Within r2SCAN+rVV10, Sn2Se3 [P-3m1] is found to have a net magnetic moment of 0.00 μB per formula unit. CdMn2ZnSe4 [Pm] was studied in GGA-PBEsol (remark: not the ground state), where its total magnetic moment per formula unit equals 10.0 μB. BaB2Se6 [Cmce] was studied in r2SCAN meta-GGA, where its total magnetic moment equals 0.00 μB per formula unit. Ag14Mn2Se9 [P-3] was studied in r2SCAN meta-GGA, where its total spin moment equals 0.00 μB per formula unit. Within r2SCAN+rVV10, GdSCl [Pmmn] is found to have a magnetic moment per formula unit of 0.00 μB. Within r2SCANh, Ti8SiO3(CO3)15 [P1] is found to have a total magnetic moment per formula unit of 0.00 μB. Within r2SCAN+rVV10, SnNbO3F [Cc] is found to have a magnetic moment per formula unit of 0.00 μB. Within r2SCAN meta-GGA, Ba5ZnIr4O18 [P1] is found to have a total spin moment of 0.00 μB/formula unit.